First-principles data

formula	space group	functional	remark	result
LaAg5F8	I-4m2	r2SCAN + SOC	The undoped crystal's own electrons and holes change the coefficient by 10 μV/K or more up to 10¹⁹ per cm³ at 900 K, and the second set's often at heavier doping and lower temperature too. Those values hang on the gap, and on giving electrons and holes the same relaxation time. r2SCAN usually makes a gap too narrow. HSE06 gives these bands a gap of 2.62 eV; The holes are so heavy that they may hop rather than move in bands, which the calculation assumes	900 K conductivity-to-relaxation-time ratio (undoped) 0.0082 ×10¹⁸ per Ω m s
tetragonal Ga2AsP(100) [zincblende (110)]/orthorhombic MoO3(100) stack	-	r2SCAN+rVV10	-	interfacial work of separation 0.48 J/m2; shortest distance across the interface 1.97 Å; dipole-induced potential shift at the interface -1.20 eV
C8H10BaN4O8	P-1	r2SCAN+rVV10	-	ΔE_hull 69 meV/atom; cohesion energy 5.06 eV per atom; theoretical density 2.40 g/cm^3
SrMnAsO6	P312	r2SCAN+U	-	C_abs/V of a small sphere in water (400–700 nm) 2.4 μm²/μm³; C_abs/V of a small sphere in water (700–1350 nm) 12 μm²/μm³